Calculations on BaCoF5 (C2/m) with r2SCAN+U yield a hole effective mass at 25° from [101] of 5.5 m0, a hole effective mass at 2° from [10−1] of 34 m0 and a m_h* along b of 39 m0. Calculations on BaBiO2F (P2_1/m) with r²SCAN yield a m_h* (11° from a) of 1.3 m0, a m_h* along b of 1.7 m0 and a hole effective mass m_h* at 11° from the (001) normal of 2.6 m0.